Computed values

Q: What does DFT (r2SCAN) give for triclinic Cu₂KAsS₃ (space group No. 2)?
A: The nearest neighbours (Cu–S) is 2.26 Å, the nearest neighbours (As–S) is 2.28 Å and the nearest neighbours (K–S) is 3.13 Å.

Task: estimate the DFT (r2SCAN) result for V2B (space group Fddd).
Answer: nearest neighbours (B–B) 2.19 Å and nearest neighbours (V–B) 2.27 Å